formula  space group  theory  result
Cd2As2O7  P-1  DFT (PBEsol)  unit cell volume (Z = 2) 304.2 Å³
SrAu2AgZn2  P-3m1, #164  PET-MAD-S 1.6 (machine-learned potential)  unit cell volume (Z = 1) 124.0 Å³; volume per atom 20.67 Å³
Mo2SiO7  P-1, #2  r2SCAN+rVV10  unit cell volume (Z = 4) 552.0 Å³; volume per atom 13.80 Å³
LiMnO2  P-1, #2  MACE-MPA-0+D3(BJ) (machine-learned potential)  conventional cell volume (Z = 1) 38.21 Å³; volume per atom 9.552 Å³
Sc2BC2  I4/mmm, #139  SevenNet-0 (machine-learned potential)  volume of the conventional unit cell 118.9 Å³; number of formula units Z 2
Pd4Si  Cmmm  PET-MAD-S 1.6 (machine-learned potential)  unit-cell volume (Z = 2) 151.9 Å³
LaTiO2N  I2_12_12_1, #24  r2SCAN meta-GGA  volume of the conventional unit cell 245.8 Å³; number of atoms in the cell 20
RbCdP  P-6m2  DFT-LDA  unit cell volume (3 atoms) 83.04 Å³
Cs2RbZn3H9  R-3m, #166  HSEsol  conventional cell volume (hexagonal axes, Z = 3) 624.7 Å³; volume per atom 13.88 Å³
HgAl2S4  I-4  r2SCAN meta-GGA  cell volume 320.2 Å³; number of atoms in the cell 14; volume per atom 22.87 Å³
face-centered cubic Pt  -  r2SCAN meta-GGA  cell volume V 61.30 Å³; number of atoms in the cell 4
Zr3PdAu5Al3  Imm2  DFT-LDA  cell volume V 408.2 Å³; number of atoms in the cell 24
MgZnSn2O6  R3  DFT (PBE)  unit-cell volume (hexagonal axes) 354.1 Å³; number of formula units Z 3
TaCN3  P6_3/m, #176  r2SCAN+rVV10  cell volume V (30 atoms) 318.6 Å³
Ta2Pd9Ag  P4/mmm, #123  r2SCAN meta-GGA  unit-cell volume (12 atoms) 183.8 Å³; volume per atom 15.32 Å³
NaMgTeI  P3m1, #156  r2SCAN meta-GGA  unit cell volume 134.7 Å³; number of formula units Z 1